## Pb4SnSSe4 [R3m], (11-20) surface, 8.5 Å film
rev-vdW-DF2 results
remark: doubtful: it includes the strain energy of another functional's geometry
γ<sub>surf</sub>: 0.5 J/m2

## La<sub>4</sub>Li<sub>6</sub>O<sub>24</sub>SrV<sub>8</sub> [P2], (100) slab
r2SCAN results
γ<sub>surf</sub>: 1.1 J/m2

## sodium strontium tin selenide Na<sub>2</sub>SrSnSe<sub>4</sub> [I-42m], (310) slab
r2SCAN+rVV10 results
remark: may be polar
γ<sub>surf</sub>: 0.5 J/m2

## ZrRhGe [Pnma], (100) surface
r2SCAN results
γ<sub>surf</sub>: 2.2 J/m2

## Cd2Zn3S5 [C2], (100) surface, 17.6 Å film
r2SCAN results
γ<sub>surf</sub>: 0.9 J/m2

## Zr2P [P-62m], (11-20) surface
r2SCAN results
γ<sub>surf</sub>: 1.8 J/m2

## Ag<sub>2</sub>GaIO<sub>6</sub> [R3], (0001) slab
r2SCAN+rVV10 results
γ<sub>surf</sub>: 0.6 J/m2

## Nb-Mo compound Nb<sub>3</sub>Mo<sub>4</sub> [R-3m], (01-18) slab
r2SCAN results
γ<sub>surf</sub>: 3.2 J/m2

## scheelite-type GeO<sub>4</sub>Th, (001) slab, outermost layer 2 O, subsurface ThGe
r2SCAN results
γ<sub>surf</sub>: 1.1 J/m2

## cesium thallium tin sulfide CsTl<sub>3</sub>Sn<sub>4</sub>S<sub>6</sub> [P-1], (210) slab
r2SCAN+rVV10 results
γ<sub>surf</sub>: 0.3 J/m2

## In<sub>3</sub>S<sub>2</sub>Se<sub>2</sub> [R-3m], (0001) slab
r2SCAN results
γ<sub>surf</sub>: 0.0 J/m2

## scandium vanadium carbide Sc<sub>2</sub>VC<sub>2</sub> [C2/c], (010) slab, 4.8 Å thin film
PBEsol results
γ<sub>surf</sub>: 2.2 J/m2